Computed values

Compound  Space group  Case  Method  Strain normal to the (001) plane [%]
PdCo8  I4/mmm  +2% biaxial strain in the (001) plane  r2SCAN  -2.524